DFT results

formula & space group & theory & total spin moment [μB/formula unit] \\
\hline
MgCrRh₄Ga₂ & P4/mmm, tetragonal & MS-PBEl & 0.00 \\